DFT results

rhombohedral AsBi$_3$O$_6$ in No. 166 / r2SCAN / net magnetization 0.0 Bohr magnetons per atom
tetragonal PaSb$_2$ in No. 129 / r2SCAN+rVV10 / net magnetization 0.0 Bohr magnetons per atom